Crystal	Symmetry	Theory	Reflectivity at 450 nm [%]	Reflectivity at 550 nm [%]	Reflectivity at 633 nm [%]	Reflectivity at 650 nm [%]
Ba3Pd2As2	Immm	r2SCAN+rVV10	37	40	40	38
Zr5Si4	P63/mcm	r2SCAN	47	52	51	51
Ca2Au2ZnIn3	Cm	r2SCAN	61	56	56	56
MnCo4Ga3	Pmmm	r2SCAN	48	47	48	48